NaSrTaS4 (P21/m) by r2SCAN+rVV10 → distance to the convex hull 24 meV per atom, atomization energy per atom 4.97 eV per atom, ρ$_{calc}$ 3.94 g/cm³, ΔH$_f$ (incl. SOC) -1.576 eV per atom
ordered Cd$_{0.25}$Zn$_{0.75}$S$_{0.75}$Se$_{0.25}$ (Pmm2) by DFT-r2SCAN → atomic volume 22 Å3/atom
KNaSb2Se4 (P1) by r2SCAN+rVV10 → E$_f$ -0.8 eV per atom
LaFePdSb$_2$ (P4/nmm) by PBEsol+DMFT → largest persistent d-electron local moment in the paramagnet 0.810 Bohr magnetons, largest unscreened (instantaneous) d-shell local moment 1.848 Bohr magnetons, mass enhancement m*/m 1.587
Co$_2$Ir (P-6m2), keeping the Ru$_2$Ir lattice by PET-OMat-S (machine-learned potential) (remark: without LO-TO splitting) → highest phonon wavenumber at q = 0 (without LO–TO splitting) 192 cm⁻¹
Tl$_2$VI$_5$Br (I4mm) by DFT-r2SCAN (remark: doubtful: the gap is so narrow that the bands may be inverted) → CBM effective mass 1.19 m0
TiPd$_4$Zn$_3$ (Im-3m) by DFT-r2SCAN (remark: the magnetic order is undecided) → maximum local magnetic moment 0.81 Bohr magnetons, magnetization 0.10 T, magnitude of the spin polarization at the Fermi level 48 %, E(lowest non-FM order) − E(FM) 3 meV per magnetic atom
Mg3Hf2ZrN6 (C2/m), at 300 K by DFT-r2SCAN → lattice thermal conductivity 12 W/(m·K), κ$_{lat}$ without phonon-isotope scattering 13 W/(m·K), lattice thermal conductivity at a grain size of 100 nm 6.8 W/(m·K), phononic thermal diffusivity 4.4 mm²/s, constant-volume volumetric heat capacity ρc_v 2.79 MJ/(m³ K), anharmonic linewidth/frequency (heat-capacity-weighted, %) 2.0
TaRu3 (Pm-3m), (100) surface, ending in 2 Ru over TaRu by DFT-r2SCAN → work function Φ 4.5 eV
SiO$_2$ (C222$_1$) by DFT-r2SCAN → elastic tensor component C$_{11}$ 65.9 GPa, elastic tensor component C$_{12}$ -7.0 GPa, elastic tensor component C$_{13}$ -27.6 GPa, elastic tensor component C$_{22}$ 80.2 GPa, elastic tensor component C$_{23}$ 27.0 GPa, elastic tensor component C$_{33}$ 69.6 GPa
Li$_2$MgSiS$_4$ (Pmn2$_1$) by DFT-r2SCAN → E$_f$ -1.3 eV per atom
RbNaMgCl$_4$ (Pmc2$_1$) by DFT-r2SCAN → lattice thermal conductivity along the a axis at 300 K from the Boltzmann transport equation with r2SCAN 1.54 W/(m·K), BTE-calculated b-direction phonon thermal conductivity κ$_{ph}$ at 300 K in r2SCAN 0.67 W/(m·K), c-axis κ$_{lat}$ at 300 K from first-principles Boltzmann transport (r²SCAN) 0.64 W/(m·K), Λ at κ$_{cum}$/κ$_L$ = 0.5 (r2SCAN phonon BTE, 300 K) 7.3 nm, direction-averaged phonon thermal conductivity of the isotopically pure crystal at 300 K from the Boltzmann transport equation with r2SCAN 0.95 W/(m·K), four-phonon contribution to the total scattering rate of heat-carrying phonons at 300 K (BTE, r2SCAN) 10.6 %
KLuBeTe3 (Cmcm) by r2SCAN+rVV10 → occupied Te 5s band center relative to the valence band maximum -10.73 eV, Te 5p orbital occupancy per atom 4.6, occupied Te 5p band center relative to the valence band maximum -2.23 eV
CaCu$_8$Zn$_4$ (C2/m), In dopant on a Zn site, 1 in every 8 substituted by HSE12 → DOS within ~0.4 eV of E$_F$ 0.270 states/eV per atom
BaMn2(PO4)2 (R-3) by DFT-HSE06 → highest Mn on-site moment magnitude within atom-centered spheres 4.23 Bohr magnetons
CeEuN$_2$ (R-3m) by DFT-r2SCAN → local magnetic moment on Ce 0.22 Bohr magnetons, local magnetic moment on Eu 6.53 Bohr magnetons, local magnetic moment on N -0.11 Bohr magnetons
Sc2MgZr5 (Amm2) by DFT-r2SCAN → shortest Zr–Zr distance 3.15 Å, d$_{NN}$(Sc–Mg) 3.17 Å, d$_{NN}$(Sc–Zr) 3.18 Å
K$_2$ZnSiTe$_4$ (I-42m) by r2SCAN+rVV10 → G-modulus 14.9 GPa, Young modulus 36.9 GPa, Poisson ratio 0.24, ρ$_{calc}$ 4.56 g/cm³, bulk modulus of elasticity 23.2 GPa, universal anisotropy index A^U 0.35
SrBi$_2$S$_4$ (Cmcm) by r2SCAN+rVV10 → effective mass of holes in the c direction 0.36 m0, a-axis hole mass m$_h$,a 0.92 m0, effective mass of holes in the b direction 1.9 m0
BiSeI (P2$_1$/m) by LDA (VWN) → reciprocal of the direction-averaged inverse hole effective mass 1.886 m0
RbZnInBr$_4$ (P2$_1$/m) by r2SCAN + SOC → SOC-induced valence-band spin splitting 0.00 meV, valence-band spin-splitting coefficient α 0.00 eV Å, SOC-induced conduction-band spin splitting 0.00 meV, conduction-band spin-splitting coefficient α 0.00 eV Å
Ba3AlP3 (Cmce) by DFT-r2SCAN → incompressibility 43 GPa
Ag2InGaSe4 (I-4), Ag vacancy, site 2c at 0 0.5 0.25 by DFT-HSE06 → (-/0) level relative to the valence band maximum 0.05 eV, (-/0) level's depth below the conduction band minimum 1.13 eV
VFeIr$_2$ (P4/mmm) by DFT-r2SCAN → V 3d orbital occupancy per atom 3.8, band center ε_3d − E$_F$ of occupied V states -2.44 eV, Fe 3d orbital occupancy per atom 6.6, band center ε_3d − E$_F$ of occupied Fe states -3.13 eV, Ir 5d orbital occupancy per atom 8.0, band center ε_5d − E$_F$ of occupied Ir states -3.49 eV
RuPt$_3$Ni$_4$Ge$_4$ (P3m1) by PET-OMat-S (machine-learned potential) (remark: doubtful: it relaxed to a cell whose proportions differ from the given one's by over 8%) → elastic stiffness coefficient c$_{44}$ 30.04 GPa, Hill-averaged Poisson ratio 0.405, polycrystalline longitudinal sound velocity 3.807 km/s, polycrystalline transverse sound velocity 1.519 km/s, Θ$_D$ (elastic) 210.3 K
BaGdCo$_2$O$_5$ (P4/mmm) by r2SCAN+U → magnetic moment per atom 0.8 μB per atom
BaHf(BO3)2 (R-3c), Be on B's site by r2SCAN with HSE06 band edges (remark: further charges may be stable) → full width at half maximum of the emission band at 300 K for electron capture at charge 0 0.79 eV
P6$_4$22 TaSi$_2$(10-10)/C2/m In$_2$Ge$_2$O$_7$(010) by r2SCAN+rVV10 → minimum interfacial distance 1.80 Å, potential step due to the interface dipole -0.45 eV
Cd2Te3O8 (C2/c), temperature: 900, bands: hse06, carriers: holes, doping: 19 by strained cells' levels (r2SCAN, without spin-orbit coupling) → deformation potential E$_{def}$ of the valence band 1.0 eV
CuMgInTe$_3$ (Cm) by r2SCAN+rVV10 and r2SCAN (remark: signs depend on the cell's orientation) → piezoelectric polarisation per unit strain, e$_{11}$ 0.04 C/m2, piezoelectric polarisation per unit strain, e$_{12}$ -0.06 C/m2, piezoelectric polarisation per unit strain, e$_{13}$ -0.01 C/m2, piezoelectric polarisation per unit strain, e$_{15}$ 0.00 C/m2, piezoelectric polarisation per unit strain, e$_{24}$ 0.06 C/m2, piezoelectric polarisation per unit strain, e$_{26}$ -0.05 C/m2
Rb$_2$SrV$_4$O$_{12}$ (P4/nbm) by DFT-r2SCAN → Pugh's ductility index (B/G) 1.92, longitudinal sound velocity 4.83 km/s, shear-wave speed c$_s$ 2.68 km/s, average speed of sound 2.98 km/s, Debye temperature 341 K, minimum lattice thermal conductivity κ$_{min}$ 0.83 W/(m·K)
R-3m NaTlO2(10-11) on Ibam SiSe2(100) by r2SCAN+rVV10 → work of separation per unit area 0.20 J/m², minimum interfacial distance 2.79 Å, potential step due to the interface dipole -0.27 eV